orthorhombic CaSrSe2S2 (space group Pnc2) by r²SCAN => average nearest-neighbor distance for sulfur atoms 2.257 Å